Calculated properties

With hybrid DFT (HSE06), we obtain for copper(II) orthovanadate (Cu₃V₂O₈) (P1̄) a cell volume of 166.0 Å³ and a number of formula units Z of 1.
Calculations on the iron cobalt boride Fe₃CoB₂ (Fmm2) with PET-OMat-S (machine-learned potential) yield a unit-cell volume (24 atoms) of 214.8 Å³ and a volume per atom of 8.950 Å³.
Calculations on the lithium indium germanide Li₂InGe (Fm3̄m) with DFT (r2SCAN) yield a conventional cell volume of 274.2 Å³ and a number of atoms in the cell of 16.
With DFT-PBE, we obtain for NaNF₆ (Fm3̄m) a unit cell volume of 494.1 Å³ and a number of formula units Z of 4.
Calculations on the strontium cadmium mercury arsenide Sr₄CdHgAs₄ (Cm) with DFT (r2SCAN) yield a unit-cell volume of 579.2 Å³ and a number of formula units Z of 2.
With DFT-PBE, we obtain for intermetallic HfTiV₄ (F4̄3m) a cell volume V of 376.1 Å³ and a number of formula units Z of 4.
Calculations on intermetallic Cu₇In₃ (C2) with DFT-PBE yield a conventional cell volume of 300.5 Å³ and a number of formula units Z of 2.
With DFT (r2SCAN), we obtain for the strontium cadmium zinc oxide Sr₃CdZn₅O₉ (Cc) a unit cell volume (Z = 4) of 1053 Å³ and a volume per atom of 14.63 Å³.
Calculations on Zn₄B₆O₁₃ (I4̄3m) with DFT (r2SCAN) yield a unit cell volume (46 atoms) of 416.3 Å³ and a volume per atom of 9.050 Å³.
Calculations on vanadium(III) oxyfluoride (VOF) (Cm) with r2SCAN+U yield a cell volume V of 263.8 Å³ and a number of atoms in the cell of 24.
Calculations on Al4Bi2AsSb (P-42m) with DFT (r2SCAN) yield a unit-cell volume of 231.4 Å³ and a number of formula units Z of 1.
Calculations on europium(II) sulfide (EuS) (Fm3̄m) with MACE-MPA-0 (machine-learned potential) yield a cell volume V of 201.0 Å³ and a number of formula units Z of 4.
Calculations on the magnesium zinc selenide MgZn₃Se₄ (I4̄2m) with DFT (r2SCAN) yield a unit-cell volume of 377.6 Å³ and a number of formula units Z of 2.
With DFT-PBEsol, we obtain for the calcium thallium oxide CaTlO₃ (Pm3̄m) a conventional cell volume of 72.92 Å³ and a number of formula units Z of 1.
With PBEsol+D3, we obtain for In₇P₂As₂Sb₃ (R3m) a cell volume (hexagonal axes) of 1253 Å³ and a number of formula units Z of 3.
With AM05, we obtain for the lead mercury sulfide PbHgS₂ (R3̄m) a volume of the conventional unit cell (hexagonal axes) of 275.7 Å³ and a number of formula units Z of 3.
Calculations on Gd₂S₂Te (P3̄m1) with DFT-PBEsol yield a conventional cell volume (5 atoms) of 130.6 Å³ and a volume per atom of 26.13 Å³.
Calculations on GaAl₂BN₄ (I4̄2m) with DFT-PBEsol yield a cell volume V (16 atoms) of 149.7 Å³.
Calculations on the barium indium vanadium oxide Ba₂InVO₆ (P4/mmm) with PET-MAD-S 1.6 (machine-learned potential) yield a cell volume of 136.0 Å³, a number of atoms in the cell of 10 and a volume per atom of 13.60 Å³.
Calculations on Ba₇Sb₃N₂ (I4/mmm) with PET-OMat-S (machine-learned potential) yield a unit cell volume of 871.7 Å³ and a number of formula units Z of 2.
With SevenNet-l3i5 (machine-learned potential), we obtain for ZrPd8 (I4/mmm) a volume of the unit cell of 289.3 Å³, a number of formula units Z of 2 and a volume per atom of 16.07 Å³.
Calculations on intermetallic TaIr₃ (P6₃/mmc) with SevenNet-0 (machine-learned potential) yield a volume of the unit cell of 121.5 Å³ and a number of formula units Z of 2.
With r2SCAN+U, we obtain for the nickel scandium oxide NiSc₂O₅ (C2/c) a unit cell volume of 341.1 Å³ and a number of formula units Z of 4.
With DFT-PBEsol, we obtain for HfTa3CN3 (Pm-3m) a volume of the conventional unit cell of 86.28 Å³ and a number of formula units Z of 1.